Simulation summary

compound	symmetry	method	VB effective density of states at 300 K [cm^-3]	energy offset ΔE to the next same-spin valence band [eV]	absolute VBM↑–VBM↓ separation [eV]
TiTl₂KBr₆	P-1, no. 2	r2SCAN+U+rVV10	8.2e+19	0.94	0.95
Cr₂FeSeS₃	Imm2, no. 44	r²SCAN	4.7e+20	0.02	0.23
NaNi4(PO4)3	Pnnm	r2SCAN+U	1.7e+20	0.00	0.31
SnHfMn₂O₆	R3, no. 146	r2SCAN+U	4.4e+20	0.00	0.03